Calculated properties

TbIr2Si2 in I4/mmm by HSE (remark: other calculations of this phase find no net moment) => magnetic moment 6.16 μB/formula unit
BaGe2 in Pnma by r2SCANh => magnetic moment 0.00 μB per formula unit
Pd2Au in Pnma by r²SCAN => magnetic moment per formula unit 0.00 μB
CsY3Cu2Te6 in C2/m by r2SCAN+rVV10 => net moment per formula unit 0.00 μB
AlSnTaO6 in Pnc2 by r2SCAN+rVV10 => magnetic moment per formula unit 0.00 μB
Fe2Co3Mn4 in C2/m by GGA-PBEsol (remark: doubtful) => magnetic moment 0.10 μB/formula unit
PdCu5Zn6 in P-3m1 by r²SCAN => total magnetic moment 0.00 μB/formula unit
Ni3AgO4 in Fm-3m by PBE+U (remark: another spin order may be lower) => total magnetic moment per formula unit 4.0 μ_B